Calculated properties

F as an interstitial at the interface of TiC(111) on 4H-SiC(0001), 0.76×10¹⁴ per cm² by DFT (r2SCAN) (remark: an idealized interface; this method failed its lab check on Si and Ge) => electron barrier change due to interface doping, ΦBn(doped) − ΦBn(clean) -0.02 eV